Calculated properties

CuMnO2 in C2/m by GW (G0W0@r2SCAN) → quasiparticle residue at the top of the valence band 0.65, quasiparticle weight at the conduction band minimum 0.66
BaErCuS3 in Cmcm by GW (G0W0@r2SCAN) → quasiparticle residue at the top of the valence band 0.73, quasiparticle weight at the conduction band minimum 0.80
GeVO4 in Cmmm by GW (G0W0@r2SCAN) → quasiparticle residue at the top of the valence band 0.67, quasiparticle weight at the conduction band minimum 0.67